Simulation summary

| crystal | space group | functional | O K-edge XLD [Mb] | E$_{CBM}$ − E$_{peak}$ for the first O K-edge XANES peak (BSE) [eV] |
|---|---|---|---|---|
| orthorhombic SrBiO$_2$Br | Cmcm | BSE on r²SCAN | 2.82 | 0.7 |
| orthorhombic Li$_4$TiO$_4$ | Cmcm | BSE on r²SCAN | 1.54 | 3.1 |